Compound  Space group  Method  Unit cell volume [Å³]  Number of atoms in the cell  Volume per atom [Å³]
ordered Cd0.5Zn0.5Te  Cm, no. 8  Stillinger-Weber (force field)  496.9  16  31.05